Calculated properties

[r²SCAN] SrLaAgGe [F-43m]: wavelength of the dip in reflectivity = 670 nm, reflectance at the local minimum of the reflection spectrum = 47 %
[r²SCAN+rVV10] Rb2AgAsS4 [P-1]: elastic stiffness C45 = 1.4 GPa, elastic stiffness C46 = -1.7 GPa, elastic stiffness C56 = 0.9 GPa
[r²SCAN+rVV10] Si-Ge-Te glass (34 at.% Ge and 31 at.% Te, balance Si) (remark: a learned potential made the glass): mass density (ρ) = 4.51 g/cm3
[PBEsol] Mg3RhPt2In3 (10-10) [P-62m], 6.7 Å thick: surface energy = 1.25 J m-2
[r²SCAN + SOC] SrCa2Te3 [P-3m1]: intrinsic a-axis thermopower at 900 K = -253 μV K⁻¹, S_c (undoped, 900 K) = -270 μV K⁻¹
[r²SCAN+rVV10] La6BiAs2P3 [C2/m]: nearest-neighbour bond length d(La–P) = 2.98 Å, nearest-neighbour bond length d(La–As) = 3.08 Å, nearest-neighbour bond length d(La–Bi) = 3.20 Å
[r²SCAN+rVV10 with HSE06 band edges] zincblende MgSe, V_Se: ZPL for capture of a valence-band hole (initial charge state +1) = 1.92 eV, E_rel (h⁺ capture at q = +1) = 1.19 eV, avg. phonon energy (h⁺ capture at q = +1) = 23 meV, lower bound on the Huang–Rhys factor S for hole capture in charge state +1 = 51.0, classical hole capture barrier from the configuration coordinate diagram (initial charge +1) = 0.11 eV, emission maximum assuming radiative hole capture by a center of charge +1 = 0.73 eV
[r²SCAN] TaRuGe [P-6m2]: calculated energy band gap = 0.00 eV
[DD-RSH-CAM] cubic AlN [F-43m]: calculated energy band gap = 5.57 eV [lab value: band gap 5.34 eV (zincblende)]
[r²SCAN] Sc5BS4 [I4/m]: orbital-resolved DOS at E_F for Sc 3d (eV⁻¹ per Sc atom) = 0.51, orbital-resolved DOS at E_F for B 2p (eV⁻¹ per B atom) = 0.11, orbital-resolved DOS at E_F for S 3p (eV⁻¹ per S atom) = 0.045
[r²SCAN+U shifted to the HSE06 gap] olivine MgMnSiO4: refractive index n_a at 589 nm = 1.71, refractive index n along [010] at λ = 589 nm = 1.72, RI at 589 nm (along c) = 1.72
[r²SCAN] Ca8Pd5Pt [I-4]: average net Bader charge per Ca atom = 1.32 e, average net Bader charge per Pd atom = -1.71 e, average net Bader charge per Pt atom = -1.98 e